First-principles data

| formula | case | theory | drift mobility at 300 K (a) [cm²/(V s)] | drift mobility at 300 K (c) [cm²/(V s)] |
|---|---|---|---|---|
| h-BN | holes in the valence band | PBEsol on HSE06 bands | 110 | 20 |